DFT results

1. GdNiC2 in Cc: r²SCAN rigidity modulus 96 GPa, E 241 GPa
2. TlHoS2 in R-3m, temperature: 300, carriers: holes, doping: 19: perturbation theory (PBEsol) high-frequency dielectric constant used as input to AMSET 7.7
3. Ni2GeSi in Pmm2: GGA-PBEsol Hill-averaged Poisson ratio 0.337, polycrystalline P-wave velocity 5.843 km s⁻¹, v_t (polycrystal) 2.899 km s⁻¹, Debye temperature derived from elastic moduli 422.6 K
4. AlTi in P63/mmc: r²SCAN mean atomic volume 16.6 A^3/atom
5. lanthanum aluminum oxide in I4/mcm: r²SCAN ε_inf 4.40, minimum optical phonon frequency at q = 0 -29 cm-1, maximum phonon frequency ω_max at Γ (with NAC) 769 cm-1; vs experiment: LaAlO3 (phase not stated): electronic permittivity 4
6. KNiSnO4 in P2: r²SCAN magnetic moment 0.00 μB/atom
7. Y2ScGaN4 in R-3m: PET-OMAD-S (machine-learned potential) Hill shear modulus 71.72 GPa, VRH-averaged elastic modulus E 189.9 GPa, elastic stiffness c11 312.3 GPa, elastic stiffness c12 136.5 GPa, elastic stiffness c13 94.75 GPa, elastic stiffness c33 345.2 GPa
8. InSn2I5 in I4/mcm: r2SCAN, averaged at 300 K ⟨m_h*⟩ 0.89 m_e